Calculated properties

1. TaB [Cmcm]: PBEsol volume of the conventional unit cell 88.80 Å³, number of formula units Z 4
2. Ge2Sn3C3 [Pm]: PBEsol unit cell volume (8 atoms) 141.3 Å³
3. Ni7Au [Fm-3m]: MACE-MPA-0 (machine-learned potential) unit-cell volume (Z = 4) 378.3 Å³, volume per atom 11.82 Å³
4. K4Na4SOSe2 [I4mm]: PBEsol cell volume V (24 atoms) 605.0 Å³, volume per atom 25.21 Å³
5. MoCuAl [Imma]: PBEsol volume of the unit cell (Z = 4) 159.6 Å³, volume per atom 13.30 Å³
6. tetragonal silver scandium indium sulfide Ag2ScInS4 [I-4]: r2SCAN+rVV10 unit cell volume (16 atoms) 385.0 Å³
7. C40 WAl2: revTPSS unit cell volume 135.5 Å³, number of formula units Z 3, volume per atom 15.05 Å³
8. monoclinic Cd2Si2PSb2As [C2]: r2SCAN+SOC conventional cell volume 419.8 Å³, number of formula units Z 2, volume per atom 26.24 Å³
9. tetragonal HfZrGe2As2 [P4mm]: HSE06 unit cell volume 111.1 Å³, number of formula units Z 1
10. tetragonal calcium zinc oxide CaZnO2 [I41/amd]: MACE-MPA-0 (machine-learned potential) cell volume 195.4 Å³, number of atoms in the cell 16
11. OsNi6Cu [P4/mmm]: PBEsol cell volume V (8 atoms) 87.22 Å³
12. orthorhombic SnGeO4 [Cmmm]: r2SCAN cell volume V 128.0 Å³, number of formula units Z 2